DFT results

Compound	Space group	Theory	Result
Cl3 La2 Y1	C2/m	HSE06+D3(BJ)	cell volume 689.0 Å³; number of formula units Z 4
Cr1 N4 V3	P-6m2	DFT (r2SCAN)	conventional cell volume (Z = 1) 66.64 Å³
NaTl-type LiCd	Fd-3m	rVV10	conventional cell volume (Z = 8) 309.2 Å³; volume per atom 19.33 Å³
TiTa2W2N3	I4/mmm	DFT (r2SCAN)	volume of the unit cell (16 atoms) 187.8 Å³
In3AlSb4	Cm	DFT (r2SCAN)	unit cell volume (32 atoms) 1078 Å³
Ag1 Hf1 Zr1	I4mm	DFT (r2SCAN)	conventional cell volume (Z = 2) 125.3 Å³; volume per atom 20.88 Å³
Al1 In1 O8 W2	C2/c	DFT (PBEsol)	unit cell volume 532.7 Å³; number of formula units Z 4
Ge2 Lu3 O14 Sb1 Zn3	P321	hybrid DFT (HSE06)	unit cell volume 287.5 Å³; number of atoms in the cell 23; volume per atom 12.50 Å³
Pt35 S36 Sn1	Pmm2	HSEsol	unit-cell volume 1320 Å³; number of atoms in the cell 72; volume per atom 18.34 Å³
Co3 In1 N1	Pm-3m	DFT (PBE)	cell volume (5 atoms) 56.96 Å³
Cu4Sn3Ge	P-6m2	DFT (r2SCAN)	cell volume (8 atoms) 142.3 Å³
Au1 Pd1 Sn8	C222	PET-OMat-S (machine-learned potential)	unit cell volume 514.1 Å³; number of formula units Z 2